DFT results

O6RaTa2 (space group #162); r²SCAN; total spin moment 0.00 μB/formula unit
C2Cr2Fe (space group #63); r²SCAN; net moment 0.00 μB/formula unit